Sb-site Cr (CrSb) in stibnite diantimony trisulfide (4c lattice site at (0.35, 0.25, 0.96) in reduced coordinates) was studied in r²SCAN+rVV10 with HSE06 band edges, where its unpaired-electron count n_unp at a net charge of 0 equals 3 and its unpaired-electron count n_unp at a net charge of -1 equals 4.

RuLuRa2O6 (space group Fm-3m) was studied in r²SCAN, where its principal component of the electric field gradient at the radium site equals 0.59 ×10²¹ V/m², its radium electric field gradient (EFG) asymmetry parameter equals 0.00, its principal component of the electric field gradient at the lutetium site equals -0.047 ×10²¹ V/m², its lutetium electric field gradient (EFG) asymmetry parameter equals 0.00, its Lu NQCC (absolute value) equals 3.97 MHz and its highest Lu NQR frequency equals 0.851 MHz.

Pd (001)/C-terminated WC (0001) was studied in r²SCAN+rVV10, where its work of separation (WoS) equals 4.98 J/m^2, its metal–substrate work of adhesion Wa (not exceeding 2σ_metal) equals 4.20 J/m^2, its wetting angle θ equals 0 degrees and its interfacial distance equals 1.38 Å.

BaThRbCsS4 (space group P2/m) was studied in MACE-MPA-0 (machine-learned potential), where its modulus of rigidity (Hill average) equals 18.67 GPa, its VRH Young's modulus equals 47.33 GPa, its Poisson's ratio (Hill) equals 0.268, its longitudinal wave velocity of the polycrystalline aggregate equals 3.656 km s⁻¹, its aggregate shear-wave velocity VS equals 2.059 km s⁻¹ and its ΘD (elastic) equals 211.1 K.

Within r²SCAN+rVV10, C13H9CoNO5 (space group C2/c) is found to have a 2p-projected electron count per N site in the occupied bands of 2.2, a nitrogen 2p band centre (filled states only, valence band top at zero) of -8.19 eV, a 1s-projected electron count per H site in the occupied bands of 0.6, a hydrogen 1s band centre (filled states only, valence band top at zero) of -7.54 eV, a 3d-projected electron count per Co site in the occupied bands of 7.2 and a cobalt 3d band centre (filled states only, valence band top at zero) of -2.16 eV.

Within r²SCAN, IrCo3Zn2S8 (02-21) (space group R-3m) (spin-paired calculation) (remark: may be polar) is found to have a surface formation energy of 1.05 J/m^2.

PbGe7 (110) (space group P-43m) was studied in r²SCAN, where its surface formation energy equals 0.88 J/m^2.

Y2CoNi (space group I41md) was studied in r²SCAN, where its ρ equals 5.93 g cm⁻³, its ΔE vs. competing phases equals 40 meV/atom, its cohesive energy Ec equals 4.60 eV per atom and its electronic DOS g(EF) equals 0.71 per eV per atom.

CuMg30MnO32 (space group P4/mmm) was studied in r²SCAN+U, where its saturation magnetisation μ_0M_s equals 0.078 T.

NpMgSr2S5 (space group Cmc21) was studied in r²SCAN, where its E_hull equals 31 meV/atom, its cohesive energy Ec equals 4.79 eV per atom, its ρ equals 4.51 g cm⁻³ and its spin-orbit-corrected formation energy per atom equals -2.071 eV per atom.

Within r²SCAN, Al9Fe3Y (space group C2/m) is found to have a d(log moment)/d(log volume) of 1.68 and an incompressibility K of 112 GPa.

A Si-on-Cu antisite defect (SiCu) in wurtz-stannite CdCu2SiS4 was studied in r²SCAN with HSE06 band edges, where its transition level ε(+3/+1) measured from the VBM equals 0.46 eV, its transition level ε(+3/+1) measured down from the CBM equals 1.87 eV, its transition level ε(+1/−1) measured from the VBM equals 1.63 eV and its transition level ε(+1/−1) measured down from the CBM equals 0.70 eV.

Nb4Co2NiSe12 (space group C2/m) was studied in r²SCAN+rVV10, where its distance between the nearest nickel and selenium atoms equals 2.31 Å, its distance between the nearest cobalt and selenium atoms equals 2.34 Å and its distance between the nearest niobium and selenium atoms equals 2.52 Å.

Within BSE on r²SCAN, Si2CN4 (space group P63/m) (element: C) is found to have a BSE core-exciton binding energy of the first C K-edge peak of 3.8 eV and a linear dichroism at the C 1s absorption edge of 17.30 Mb.

Within HSE, NiCu4Si2S7 (space group P1) is found to have a calculated min. direct gap of 1.59 eV.

Within r²SCAN+rVV10, Ga2InTlI4 (space group P2/m) is found to have a principal component of the electric field gradient at the thallium site of -2.21 ×10²¹ V/m², a thallium electric field gradient (EFG) asymmetry parameter of 0.08, a principal component of the electric field gradient at the indium site of -0.86 ×10²¹ V/m², an indium electric field gradient (EFG) asymmetry parameter of 0.11, an In NQCC (absolute value) of 16.1 MHz and a highest In NQR frequency of 2.68 MHz.

Within r²SCAN, AlB (space group P2/m) is found to have a ρ of 2.89 g cm⁻³, a ΔE vs. competing phases of 34 meV/atom, a cohesive energy Ec of 4.90 eV per atom and an electronic DOS g(EF) of 0.18 per eV per atom.

lanthanum chloride molybdate (space group C2/m) was studied in r²SCAN, where its electron density-of-states effective mass equals 1.7 mₑ, its Nc at 300 K equals 5.4e+19 cm^-3, its energy offset of the second conduction band from the first equals 0.22 eV, its mh equals 2.2 mₑ, its mh* (DOS) equals 9.9 mₑ and its 300 K effective density of valence-band states NV equals 7.9e+20 cm^-3.

Within r²SCAN, MoV (111) (space group Fd-3m) is found to have a work function φ of 3.86 eV.

Co2ZrP2 (space group I4/mmm) was studied in LDA, where its calculated band gap equals 0.00 eV.

Within GGA-PBEsol, VTi2C2 (space group R-3m) is found to have a lowest zone-center optical phonon frequency (negative if imaginary) of 172.6 cm⁻¹.

AuLuOSe (space group Cmme) was studied in r²SCAN+SOC (remark: doubtful), where its mh* (harmonic average over directions) equals 0.236 mₑ.

SnTi2 (space group P63/mmc) was studied in r²SCAN + SOC (remark: The undoped crystal's own electrons and holes change the coefficient by 10 μV/K or more up to 10²¹ per cm³ at 300 K, up to 10²¹ at 600 K and up to 10²¹ at 900 K, and the second set's often at heavier doping and lower temperature too. Those values hang on the overlap, and on giving electrons and holes the same relaxation time. HSE06 gives these bands no gap), where its thermoelectric power of the undoped crystal parallel to the a axis at 300 K equals 16 μV K⁻¹, its thermoelectric power of the undoped crystal parallel to the a axis at 600 K equals 0 μV K⁻¹, its thermoelectric power of the undoped crystal parallel to the a axis at 900 K equals -6 μV K⁻¹, its intrinsic c-axis thermopower at 300 K equals 17 μV K⁻¹, its intrinsic c-axis thermopower at 600 K equals 13 μV K⁻¹ and its intrinsic c-axis thermopower at 900 K equals 17 μV K⁻¹.

Within HSE06 + SOC, LaAs2P3 (space group P21/m) is found to have an undoped electrical conductivity normalised by relaxation time τ (third principal axis, 300 K) of 0.14 ×10¹⁸ per Ω m s, an undoped electrical conductivity normalised by relaxation time τ (third principal axis, 600 K) of 0.91 ×10¹⁸ per Ω m s and an undoped electrical conductivity normalised by relaxation time τ (third principal axis, 900 K) of 2.1 ×10¹⁸ per Ω m s.

Within r²SCAN, Pd12Mn3Cr (space group P4/mmm) is found to have a distance between the nearest chromium and palladium atoms of 2.75 Å, a distance between the nearest manganese and palladium atoms of 2.75 Å and a NN Pd–Pd separation of 2.75 Å.

Within r²SCAN+U shifted to the HSE06 gap, NiLi2Cs2F6 (space group C2/m) is found to have a refractive index nc at 589 nm of 1.54, a refractive index for 589 nm light polarised parallel to the b-axis of 1.54 and a RI (589 nm, ⊥ bc plane) of 1.55.

PtY2Ge2 (space group C2/m) was studied in r²SCAN, where its bulk resistivity times mean free path along the axis where the product is largest equals 34.3 ×10⁻¹⁶ Ω m² and its current spin polarisation P equals 17 %.

Within r²SCAN, Sr4AgZn (space group P4/mmm) is found to have a wavelength of the dip in R(λ) of 440 nm and a dip reflectance of 39 %.

Within r²SCAN + SOC, holes in SrZnOTe (space group P63mc) is found to have a 900 K Seebeck coefficient when doped to 1e+18 carriers per cubic centimeter of 578 μV K⁻¹, a 900 K Seebeck coefficient when doped to 1e+19 carriers per cubic centimeter of 381 μV K⁻¹, a 900 K Seebeck coefficient when doped to 1e+20 carriers per cubic centimeter of 193 μV K⁻¹ and a 900 K Seebeck coefficient when doped to 1e+21 carriers per cubic centimeter of 70 μV K⁻¹.

Within WC, trisilver arsenate (space group P-43n) (remark: doubtful: it includes the strain energy of another functional's geometry) is found to have an E_f of -0.52 eV per atom. In the lab, it shows a formation enthalpy of -634.3 kJ/mol (298 K).

Within r²SCAN, Zn10MgSr (space group Pmmm) is found to have a NN Zn–Zn separation of 2.54 Å, a distance between the nearest magnesium and zinc atoms of 2.85 Å and a distance between the nearest strontium and zinc atoms of 3.17 Å.

Within HSE06 + SOC, holes in ScAs3O9 (space group Cc) (remark: The holes are so heavy that they may hop rather than move in bands, which the calculation assumes) is found to have a maximum power factor divided by relaxation time at 300 K of 8.9 ×10¹⁰ W/(m K² s), a maximum power factor divided by relaxation time at 600 K of 8.0 ×10¹⁰ W/(m K² s) and a maximum power factor divided by relaxation time at 900 K of 7.2 ×10¹⁰ W/(m K² s).